Calculated properties

Formula	Symmetry	Functional	Imaginary part of the dielectric constant due to interband transitions at 0.5 eV	Imaginary part of the dielectric constant due to interband transitions at 0.75 eV	Imaginary part of the dielectric constant due to interband transitions at 1 eV	Imaginary part of the dielectric constant due to interband transitions at 1.25 eV	Imaginary part of the dielectric constant due to interband transitions at 1.5 eV	Imaginary part of the dielectric constant due to interband transitions at 2 eV
orthorhombic RbPtPb₂	Cmcm	r²SCAN	27	21	16	18	15	15